Calculations on Hf8Pt (space group I4/mmm) with DFT (r2SCAN) yield a formation energy of -0.12 eV/atom.